DFT results

* K2CdCr2O8·2H2O (space group P-1, triclinic), (110) face, top layer O, then O and H, from the bulk band edges: DFT-r2SCAN surface electron affinity 4.33 eV
* Bi2OS2 (space group Cmc21, orthorhombic), (150) face, top layer BiS, then Bi, from the bulk band edges: DFT-HSE06 surface electron affinity 3.29 eV
* ZnBe3Te4 (space group P-43m, cubic), (210) face, top layer a half-occupied layer of Be, then Te, from the bulk band edges: DFT-HSE06 surface electron affinity 3.03 eV
* Au3F8 (space group P21/c), (100) surface, ending in F over F, F and Au, from the bulk band edges: DFT-HSE06 surface electron affinity 6.54 eV
* Ba2AlS4 (space group P-1, triclinic), (001) face, top layer Ba, then S, from the bulk band edges: r2SCAN+rVV10 surface electron affinity 1.78 eV
* 2H-AlP, (10-10) face, top layer AlP, then AlP, from the bulk band edges: DFT-HSE06 surface electron affinity 3.46 eV
* CsNO3 (space group P31), (11-20) surface, ending in 2 O over O and Cs3N2O, from the bulk band edges: DFT-HSE06 surface electron affinity 1.79 eV
* LiAlCl4 (space group P21/c, monoclinic), (100) face, top layer Cl, then Cl and Al, from the bulk band edges: DFT-HSE06 surface electron affinity 2.51 eV
* AgNb2PS10 (space group C2/c, monoclinic), (100) face, top layer S, then Ag, from the bulk band edges: r2SCAN+rVV10 surface electron affinity 3.97 eV
* MgHg2Te3 (space group Cc, monoclinic), (010) face, top layer MgHgTe2, then Hg2Te2, from the bulk band edges: DFT-HSE06 surface electron affinity 4.48 eV
* MgCd2SSe2 (space group Imm2, orthorhombic), (100) face, 12.6 Å thin film: PBEsol+D3(BJ) surface electron affinity 4.27 eV
* LiCrBr4 (space group P2/m, monoclinic), 2D sheet, 2-layer: DFT-r2SCAN surface electron affinity 5.38 eV
* ferroelectric orthorhombic ZrO2, (110) face, top layer 2 O, then O, from the bulk band edges: DFT-HSE06 surface electron affinity 1.39 eV; vs expt.: ZrO2 (phase not stated): surface electron affinity 2.07 eV
* Ca2ZnNAs (space group P21/m, monoclinic), (100) face, 6.3 Å thin film: PBEsol+D3 surface electron affinity 1.27 eV
* ordered PtS0.5Se1.5, 2D sheet: DFT (LDA) (remark: doubtful) electron affinity 4.83 eV
* beta-NaBH4 (space group P42/nmc, tetragonal), (001) face, 11.6 Å thin film: vdW-DF-C09 surface electron affinity 0.58 eV
* Ba3ZnNb2O9 (space group P-3m1, trigonal), (0001) face, top layer a half-occupied layer of Zn, then BaO3, from the bulk band edges: DFT-HSE06 surface electron affinity 0.95 eV
* Sr2CaBi2 (space group P-3m1, trigonal), (0001) face, top layer Sr, then Bi, from the bulk band edges: DFT-HSE06 surface electron affinity 2.43 eV
* GaAl2P3 (space group P31m, trigonal), (10-10) face, 11.6 Å thin film: optB88-vdW surface electron affinity 4.16 eV
* SnI2O6F2, 2D sheet: WC electron affinity 4.05 eV
* SnPtO4 (space group Cmmm, orthorhombic), (100) face, 6.5 Å thin film: HSEsol surface electron affinity 6.01 eV
* Sn3S5Se, 2D sheet: DFT-r2SCAN (remark: doubtful) electron affinity 5.11 eV
* KC6O3NH2Cl2 (space group P-1, triclinic), (010) face, top layer O, then H, from the bulk band edges: DFT-HSE06 surface electron affinity 3.64 eV
* Ag2GaBSe4 (space group I-4, tetragonal), (102) face, top layer 2 Se, then Ag2GaBSe, from the bulk band edges: DFT-r2SCAN surface electron affinity 4.30 eV
* Sr5CaTe6 (space group C2/m, monoclinic), (010) face, top layer Sr2Te2, then SrCaTe2, from the bulk band edges: r2SCAN+rVV10 surface electron affinity 2.61 eV
* clinopyroxene ZnSiO3 (space group C2/c, monoclinic), (110) face, top layer O, then Zn, from the bulk band edges: DFT-r2SCAN surface electron affinity 4.09 eV
* MgCdGe2As4 (space group I-4), (101) surface, ending in half a plane of As over Cd, from the bulk band edges: r2SCAN+rVV10 surface electron affinity 4.01 eV
* BaTiF6 (space group R-3m, rhombohedral), (11-20) face, 7.4 Å thin film: HISS+SOC surface electron affinity 3.63 eV
* Sr3CaMn2O8 (space group P4mm, tetragonal), (110) face, top layer a half-occupied layer of O, then Sr3CaMn2O4, from the bulk band edges: DFT-HSE06 surface electron affinity 4.23 eV
* GdP5 (space group P21/m), (10-1) surface, ending in 2 P over GdP2, from the bulk band edges: DFT-HSE06 surface electron affinity 5.32 eV
* Li4NpO5 (space group I4/m, tetragonal), (001) face, top layer Li4NpO5, then Li4NpO5, from the bulk band edges: DFT-HSE06 surface electron affinity 1.84 eV
* PbS (space group P21/m), (010) surface, 8.0 Å film: WC surface electron affinity 3.49 eV; vs expt.: PbS (Fm-3m): surface electron affinity 4.6 eV (300 K)